Simulation summary

Calculations on SnIr5Hf2 (Pbam) with r²SCAN yield a mean ε2 over 800–2500 nm (interband only, no Drude term) of 25. Calculations on CaFeGe2O6 (C2/c) with r2SCAN+U yield a main component Vzz of the EFG tensor at Ca of -2.68 ×10²¹ V/m², an EFG asymmetry parameter η at the Ca site of 0.93, a modulus of the calcium nuclear quadrupole coupling e²Qq/h of 2.65 MHz, a position of the highest-frequency peak in the calcium NQR spectrum of 0.514 MHz, a main component Vzz of the EFG tensor at Fe of 19.9 ×10²¹ V/m² and an EFG asymmetry parameter η at the Fe site of 0.16. With r²SCAN, we obtain for copper(I) tetrabromoaluminate (I-4) a lowest zone-centre optic mode frequency (negative when imaginary) of 44.08 1/cm, an isotropic average of the lattice thermal conductivity tensor at 300 K of 0.562 W/m·K, an in-plane (⊥ c) lattice thermal conductivity at 300 K of 0.451 W/m·K, a c-axis lattice thermal conductivity at 300 K of 0.784 W/m·K and an average lattice thermal conductivity of the isotopically pure crystal at 300 K of 0.563 W/m·K. With a dielectric-dependent hybrid+SOC, we obtain for La0.5Bi0.5ScO3/LaScO3 on PbSnO3(001) (remark: this method failed a lab check: barrier for electrons) a conduction band lineup (LaScO3 measured from La0.5Bi0.5ScO3) of 1.559 eV.